Calculated properties

Compound & Symmetry & Theory & Remark & Result \\
\hline
Ru3 Ta1 & R-3m & r2SCAN & - & compression modulus 297 GPa \\
rock-salt YN & Fm-3m & r2SCAN & - & electron–LO-phonon coupling constant αe 0.660; polaron binding energy for electrons 45 meV; electron-polaron mass m_pol 0.26 m_0; hole–LO-phonon Fröhlich coupling αh 0.940; binding energy E_pol of a hole polaron 65 meV; hole-polaron mass m_pol 0.63 m_0 \\
BaAu3Ga & P4/nmm & r2SCAN & - & compression modulus 72 GPa \\
Ti3AlN(100)/SrO(100) junction & - & r²SCAN+rVV10 & this method failed a lab check: work of separation & work of separation 1.09 J/m2 \\